First-principles data

CeU2O6 (space group Immm)
functional: r²SCAN+U
nearest neighbours (U–O): 2.34 Å
nearest neighbours (Ce–O): 2.39 Å

Au3NbTe4 (space group P-43m)
functional: r²SCAN+rVV10
nearest neighbours (Au–Te): 2.70 Å
nearest neighbours (Nb–Te): 2.73 Å

Rb2SiSe3 (space group C2/m)
functional: r²SCAN+rVV10
nearest neighbours (Si–Se): 2.22 Å
nearest neighbours (Rb–Se): 3.36 Å

rhombohedral TaSeS (space group R3m, rhombohedral)
functional: r²SCAN+rVV10
nearest neighbours (Ta–S): 2.47 Å
nearest neighbours (Ta–Se): 2.60 Å